Simulation summary

* CS2 [#136], +2.25% biaxial strain in the (001) plane: PET-OMAD-S+D3(BJ) (machine-learned potential) (remark: doubtful: it relaxed to a cell whose proportions differ from the given one's by over 8%) volume 24.4 Å³ per atom
* CdAl4As4S [R3m]: r2SCAN volume 23.6 Å³ per atom
* Cu6Se8TiV [#115]: r2SCAN volume 22.2 Å³ per atom
* CoMnRhSi [#216]: r2SCAN volume 12.2 Å³ per atom
* Ca3GePd3 [#63]: r2SCAN volume 22.1 Å³ per atom
* Ag3LiSe2 [#164]: r2SCAN+D4 volume 20.3 Å³ per atom
* Ge3Hf5 [#193], -1% biaxial strain in the (0001) plane: PET-OMat-S (machine-learned potential) volume 18.9 Å³ per atom
* Pt2SnTb [#194]: r2SCAN volume 20.2 Å³ per atom